Computed values

formula; symmetry; system; functional; remark; result
ZrTi4Ir; C2/m, #12; -; PBEsol+DMFT; -; "largest screened d-shell local moment in the paramagnetic phase 0.204 μ_B; max. d-shell μ_inst 1.663 μ_B; QP mass enhancement 1.185"
CoNiTe2O2; P4mm; -2.4% biaxial strain in the (001) plane; PBEsol+DMFT; -; "largest screened d-shell local moment in the paramagnetic phase 1.391 μ_B; max. d-shell μ_inst 1.669 μ_B"
ordered Ba0.5Ca0.5Mn2Bi2; Pm, #6; -; PBEsol+DMFT; not the ground state; "largest screened d-shell local moment in the paramagnetic phase 3.606 μ_B; max. d-shell μ_inst 3.734 μ_B"
NbPtIn; P-62m, #189; -; PBEsol+DMFT; -; "largest screened d-shell local moment in the paramagnetic phase 0.211 μ_B; max. d-shell μ_inst 1.774 μ_B; QP mass enhancement 1.132"
ordered Zr0.5Ti0.5GeO4; I-4, #82; -; PBEsol+DMFT; -; "largest screened d-shell local moment in the paramagnetic phase 0.009 μ_B; max. d-shell μ_inst 1.150 μ_B"
ScTiCu4; P4/mmm, #123; -; PBEsol+DMFT; -; "largest screened d-shell local moment in the paramagnetic phase 0.345 μ_B; max. d-shell μ_inst 1.684 μ_B; QP mass enhancement 1.312"
MgNbRuAl; F-43m, #216; -; PBEsol+DMFT; -; "largest screened d-shell local moment in the paramagnetic phase 0.030 μ_B; max. d-shell μ_inst 1.743 μ_B"
CuTiO3; Pnma; -; PBEsol+DMFT; -; "largest screened d-shell local moment in the paramagnetic phase 0.950 μ_B; max. d-shell μ_inst 0.985 μ_B"